First-principles data

[r²SCAN] VMn₂ (I4/mmm): B0 = 95 GPa
[r²SCANh] Cu₁₅BeB₁₆PSe₃₁ (P1): energy above the lowest-energy combination of other phases = 39 meV per atom